| crystal | space group | functional | phonon mean-free-path at a normalised accumulated thermal conductivity of 0.5 at 300 K (Peierls–Boltzmann equation, HSE06) [nm] | 4ph share of the total scattering rate of heat-carrying phonons at 300 K (HSE06 phonon BTE) [%] |
|---|---|---|---|---|
| NiAsO4 | I41md | HSE | 23.7 | 10.5 |